DFT results

MgAl2O4 spinel [Fd-3m] by hybrid DFT (HSE06) -> static dielectric constant 7.9 [lab value: static permittivity 8.5 (spinel, ceramic, microwave frequency, sintered at 1450 C)]
Sr2LaCu4O8 [Cmmm] by DFT (r2SCAN) -> Fermi-level DOS projected onto Sr 4d orbitals (per eV per Sr atom) 0.010, Fermi-level DOS projected onto La 5d orbitals (per eV per La atom) 0.007, Fermi-level DOS projected onto La 4f orbitals (per eV per La atom) 0.006, Fermi-level DOS projected onto Cu 3d orbitals (per eV per Cu atom) 0.25, Fermi-level DOS projected onto O 2p orbitals (per eV per O atom) 0.12